Computed values

Q: What does r2SCAN+rVV10 give for orthorhombic CoTe2 (Pnnm)?
A: The unit cell volume is 132.0 Å³ and the number of atoms in the cell is 6.

Task: estimate the PET-OMat-S (machine-learned potential) result for orthorhombic Hf2TiN3 (Immm, no. 71).
Answer: unit cell volume (Z = 2) 133.0 Å³

Task: estimate the r2SCAN+SOC result for TiV2Si6 (C222).
Answer: unit cell volume 233.3 Å³ and number of atoms in the cell 18

Q: What does HSE06 give for La2Lu2Si2O (I4/mmm)?
A: The unit cell volume (14 atoms) is 324.7 Å³.

Q: What does r2SCAN give for trigonal YZr3C2S2 (P3m1, no. 156)?
A: The unit cell volume is 130.3 Å³, the number of atoms in the cell is 8 and the volume per atom is 16.29 Å³.

Q: What does r2SCAN give for WMn2B4 (Immm)?
A: The conventional cell volume (Z = 2) is 119.4 Å³ and the volume per atom is 8.530 Å³.

Q: What does r2SCAN give for orthorhombic KB2PO6 (Fdd2, no. 43)?
A: The unit cell volume (80 atoms) is 871.2 Å³.

Task: estimate the r2SCAN result for tetragonal Pt5PbGe (P4/mmm, no. 123).
Answer: cell volume (Z = 1) 118.2 Å³

Q: What does r2SCAN give for Fe2P-type Pt2Ge?
A: The unit cell volume is 139.3 Å³ and the number of atoms in the cell is 9.

Task: estimate the r2SCAN result for rhombohedral Li2BaY2Sc2Te6 (R-3m, no. 166).
Answer: unit cell volume (hexagonal axes, Z = 3) 1103 Å³

Q: What does r2SCAN give for ScZr4Rh (C2/m)?
A: The cell volume V is 254.3 Å³, the number of atoms in the cell is 12 and the volume per atom is 21.19 Å³.

Q: What does PBEsol give for tetragonal AgSn4Sb5 (I4/mmm, no. 139)?
A: The unit cell volume (Z = 2) is 541.8 Å³.

Q: What does PBEsol give for tetragonal CuAlSeS (P-4, no. 81)?
A: The volume of the unit cell is 314.2 Å³ and the number of atoms in the cell is 16.

Task: estimate the PBE+U result for rhombohedral NaGdNi6O8 (R3, no. 146).
Answer: unit cell volume (hexagonal axes) 549.1 Å³ and number of formula units Z 3

Task: estimate the r2SCAN+rVV10 result for trigonal BaSb2O6 (P-31m, no. 162).
Answer: volume of the conventional unit cell 140.8 Å³ and number of formula units Z 1

Q: What does r2SCAN give for hexagonal Y3AuAl3Sn2 (P-62m, no. 189)?
A: The unit-cell volume (9 atoms) is 202.0 Å³ and the volume per atom is 22.45 Å³.

Task: estimate the PBEsol result for monoclinic InAlS3 (C2/m, no. 12).
Answer: volume of the unit cell 411.0 Å³ and number of formula units Z 4

Task: estimate the PET-OMAD-S (machine-learned potential) result for Ti2HfMoC4 (C2/m).
Answer: volume of the conventional unit cell 167.9 Å³ and number of atoms in the cell 16

Q: What does EAM (force field) give for hexagonal CoCu2 (P-62m, no. 189)?
A: The cell volume is 107.3 Å³, the number of formula units Z is 3 and the volume per atom is 11.92 Å³.

Task: estimate the LDA result for NiAs-type NbS.
Answer: unit cell volume 59.53 Å³ and number of atoms in the cell 4

Task: estimate the optB86b-vdW result for orthorhombic RuONCl3 (Cmcm, no. 63).
Answer: unit cell volume (24 atoms) 487.9 Å³

Q: What does HSE06 give for InGa2N3 (Cmc21)?
A: The unit cell volume is 301.7 Å³ and the number of atoms in the cell is 24.

Q: What does r2SCAN give for rhombohedral K7Pb8 (R-3m, no. 166)?
A: The unit cell volume (hexagonal axes) is 1863 Å³ and the number of formula units Z is 3.

Q: What does PBE give for monoclinic TaNb3As2P2 (Cm, no. 8)?
A: The conventional cell volume is 269.3 Å³ and the number of formula units Z is 2.